Simulation summary

SnNiCa (P2₁/c) by r2SCAN => total magnetic moment 0.00 μB per formula unit
RhAcRa₃O₆ (R3̄c) by r2SCAN => total magnetic moment 0.00 μB/formula unit
AlZnLa (C2/m) by r2SCAN => net moment 0.00 μB/formula unit
AgNi (R3̄m) by r2SCAN (remark: doubtful; another spin order may be lower) => magnetic moment 0.65 μB per formula unit